DFT results

CaLa5Y6 (#12) was studied in r²SCAN, where its cohesive energy (E_coh) equals 3.83 eV per atom and its density equals 4.88 g/cm³.
Within AFQMC, cesium iodide (CsI) (#194) is found to have a cohesive energy (E_coh) of 2.825 eV per atom. Experiment gives CsI (Pm-3m) a cohesive energy of 128.3 kcal/mol, or 2.782 eV per atom (298 K).
ordered Ba0.25Sr0.5Ca0.25 (#25) was studied in r²SCAN, where its cohesive energy (E_coh) equals 1.90 eV per atom and its density equals 2.65 g/cm³.
Within AFQMC, BiK2O4Sb (#5) is found to have a cohesive energy (E_coh) of 3.836 eV per atom.